DFT results

crystal; space group; method; result
PdTaW2; #129; r²SCAN, quasi-harmonic to first order; "α_V/3 at room temperature (r2SCAN) 5.7 ×10⁻⁶ K⁻¹; r²SCAN mean coefficient of linear thermal expansion (CLTE) between 300 and 1000 K 5.9 ×10⁻⁶ K⁻¹; mode-averaged Grüneisen parameter at room temperature calculated with the r²SCAN functional 1.79; constant-volume thermal pressure coefficient at room temperature from the r2SCAN functional 4.43 MPa/K; axial thermal expansivity along a at room temperature from r²SCAN 4.3 ×10⁻⁶ K⁻¹; linear thermal expansion coefficient along the b axis at room temperature (r2SCAN) 4.3 ×10⁻⁶ K⁻¹"
NaSrCu; P-3m1; r²SCAN, quasi-harmonic to first order; "α_V/3 at room temperature (r2SCAN) 25.9 ×10⁻⁶ K⁻¹; mode-averaged Grüneisen parameter at room temperature calculated with the r²SCAN functional 0.78; constant-volume thermal pressure coefficient at room temperature from the r2SCAN functional 0.90 MPa/K; axial thermal expansivity along a at room temperature from r²SCAN 24.1 ×10⁻⁶ K⁻¹; linear thermal expansion coefficient along the b axis at room temperature (r2SCAN) 24.1 ×10⁻⁶ K⁻¹; α_c (300 K, r²SCAN) 29.6 ×10⁻⁶ K⁻¹"